Computed values

LaPd8Au4 (I4/mmm) was studied in r2SCAN meta-GGA, where its partial DOS of La 5d states at EF per eV and La atom equals 0.22, its partial DOS of La 4f states at EF per eV and La atom equals 0.014, its partial DOS of Pd 4d states at EF per eV and Pd atom equals 0.58 and its partial DOS of Au 5d states at EF per eV and Au atom equals 0.22.
YAgCuCd (F-43m) was studied in MACE-MPA-0 (machine-learned potential), where its Hill shear modulus equals 16.97 GPa, its Young's modulus E in the Hill approximation equals 47.01 GPa, its elastic tensor component C11 equals 81.27 GPa, its elastic tensor component C12 equals 61.44 GPa, its elastic tensor component C44 equals 24.33 GPa and its Poisson's ratio (Hill) equals 0.385.
Within r2SCAN meta-GGA, LaVOTe2 (C2/m) is found to have a partial DOS of La 5d states at EF per eV and La atom of 0.063, a partial DOS of La 4f states at EF per eV and La atom of 0.038, a partial DOS of V 3d states at EF per eV and V atom of 1.30, a partial DOS of O 2p states at EF per eV and O atom of 0.10, a partial DOS of Te 5s states at EF per eV and Te atom of 0.004 and a partial DOS of Te 5p states at EF per eV and Te atom of 0.18.
CdAlPS (R3m) was studied in PET-OMAD-S (machine-learned potential), where its frequency of the lowest Γ-point optical mode (negative values denote imaginary frequencies) equals 67.10 cm-1.